DFT results

We ran LDA on cubic FeIr7 (Fm-3m, #225) (remark: not the ground state; doubtful) and found that its cell volume V (Z = 4) is 433.0 Å³.
We ran LDA on hexagonal MoSSe (P6_3mc, #186) and found that its cell volume (6 atoms) is 108.3 Å³.
We ran PBE on trigonal La5Os4Cu4Br2 (P-3m1, #164) and found that its cell volume is 387.9 Å³ and its number of atoms in the cell is 15.
We ran r2SCAN on tetragonal Cu4Zn3Al (I4/mmm, #139) and found that its conventional cell volume (Z = 2) is 200.6 Å³.
We ran r2SCAN on tetragonal Sr2Zn3In4Al (P-4m2, #115) and found that its unit cell volume (Z = 1) is 240.0 Å³ and its volume per atom is 24.00 Å³.
We ran r²SCAN+U+rVV10 on monoclinic KTlCoI4 (P2_1/m, #11) and found that its cell volume V is 548.1 Å³ and its number of atoms in the cell is 14.
When hexagonal PrPdZn (P-62m, #189) is calculated with r2SCAN, the unit cell volume is 191.1 Å³ and the number of formula units Z is 3.
When monoclinic SnTeSe4 (C2/m, #12) is calculated with r²SCAN+D3(BJ), the unit cell volume is 323.8 Å³, the number of formula units Z is 2 and the volume per atom is 26.99 Å³.
We ran r2SCAN on orthorhombic Sc2AlN3 (Pmmn, #59) and found that its conventional cell volume is 125.2 Å³ and its number of atoms in the cell is 12.
We ran rigid-ion Morse (force field) on alpha-cristobalite SiO2 (P41212) and found that its unit-cell volume (Z = 4) is 159.4 Å³.
When monoclinic HfO2 (P21/c) is calculated with PET-OMAD-S (machine-learned potential), the unit cell volume is 135.9 Å³, the number of atoms in the cell is 12 and the volume per atom is 11.33 Å³.
We ran PET-OMat-S (machine-learned potential) on rhombohedral K2TaNbO6 (R3m, #160) and found that its unit cell volume (hexagonal axes) is 401.1 Å³ and its number of formula units Z is 3.
We ran r2SCAN on monoclinic AgMnSi2O6 (C2/c, #15) and found that its volume of the unit cell is 439.2 Å³ and its number of atoms in the cell is 40.
We ran r2SCAN on La3Ni3Ge2 (Cmcm) and found that its unit-cell volume is 710.1 Å³ and its number of formula units Z is 4.
When tetragonal CaTiO3 (I4/mcm, #140) is calculated with PET-OMAD-S (machine-learned potential), the conventional cell volume is 220.8 Å³, the number of formula units Z is 4 and the volume per atom is 11.04 Å³.
We ran r2SCAN on monoclinic PdAu6In2 (C2/m, #12) and found that its unit cell volume is 322.9 Å³ and its number of formula units Z is 2.